DFT (LDA) gives Nb₂Mn₃Si in R3̄m (remark: another spin order may be lower) a total spin moment per formula unit of 2.46 μB.

DFT-PBEsol gives FeCo₂In₃Ga in C2/m (remark: doubtful) a total spin moment of 0.18 μB per formula unit.

r²SCAN+U gives Y3Fe2O3(BO3)3 in R3 a magnetic moment per formula unit of 0.00 μB.

MS0 gives Nb₂Co₃Ni₃ in C222 (remark: another spin order may be lower) a magnetic moment per formula unit of 3.00 μB.